| compound | space group | method | theoretical onset energy in excess of the band gap Eg [eV] | optical absorption edge at 10 μm⁻¹ (direct transitions only) [eV] | absorption coefficient at 589 nm from direct transitions [per μm] | limiting efficiency of a 0.5-micrometre-thick solar cell based on the direct absorption spectrum [%] |
|---|---|---|---|---|---|---|
| NpRbI2Br6 | P-1, triclinic | r2SCAN+rVV10 shifted to the HSE06 gap | 0.00 | 2.13 | 9.2 | 32.9 |